First-principles data

## IrCu3 (space group Pmmm)
GGA-PBEsol results
conventional cell volume (4 atoms): 48.77 Å³

## Ni3 Pt5 (space group Cmm2, No. 35)
PET-OMat-S (machine-learned potential) results
conventional cell volume: 224.1 Å³
number of formula units Z: 2
volume per atom: 14.01 Å³